Within r2SCAN, La2CuBiS5 (space group Ima2, No. 46) is found to have a unit-cell volume (36 atoms) of 790.0 Å³.
Within r2SCAN, zinc fluorozirconate (space group P-31c, No. 163) is found to have a unit cell volume of 218.2 Å³ and a number of formula units Z of 2.
Within r2SCAN, HgMg3S3Te (space group R3m) is found to have a unit cell volume (hexagonal axes) of 615.8 Å³, a number of formula units Z of 3 and a volume per atom of 25.66 Å³.
Within r2SCAN+rVV10, Bi2IrO7 (space group Pc, No. 7) is found to have a cell volume V of 1081 Å³, a number of atoms in the cell of 80 and a volume per atom of 13.51 Å³.
Ag2PbCuF8 (space group P-1) was studied in r2SCAN, where its unit cell volume equals 176.2 Å³, its number of atoms in the cell equals 12 and its volume per atom equals 14.68 Å³.
Within OFR2, nickel digermanide (space group Fm-3m, No. 225) is found to have a unit-cell volume of 181.7 Å³ and a number of atoms in the cell of 12.
Within PBEsol, Pd8Ge2Bi (space group C2/m, No. 12) is found to have a cell volume of 345.0 Å³, a number of formula units Z of 2 and a volume per atom of 15.68 Å³.
ReW2S2Se4 (space group P3m1, No. 156) was studied in r2SCAN+rVV10, where its unit cell volume (Z = 1) equals 186.3 Å³ and its volume per atom equals 20.69 Å³.
Within r2SCAN, NbRu6Al5 (space group Immm, No. 71) is found to have a unit cell volume (Z = 2) of 328.8 Å³.
Sr2AgHgCdV3O12 (space group Ibca, No. 73) was studied in r2SCAN, where its conventional cell volume equals 2232 Å³, its number of formula units Z equals 8 and its volume per atom equals 13.95 Å³.
Within HSE03, WMoC2 (space group P-6, No. 174) is found to have a unit cell volume of 130.8 Å³ and a number of atoms in the cell of 12.
Within LDA, NbPdZn2 (space group Fm-3m) is found to have a volume of the conventional unit cell (Z = 4) of 226.9 Å³.